Simulation summary

| Formula | Symmetry | Method | Result |
|---|---|---|---|
| MnP-type PtSi | - | PET-OMAD-S (machine-learned potential) | unit cell volume (8 atoms) 118.9 Å³; volume per atom 14.87 Å³ |
| hP12-WB2 | P63/mmc | PBE | unit-cell volume (12 atoms) 110.8 Å³ |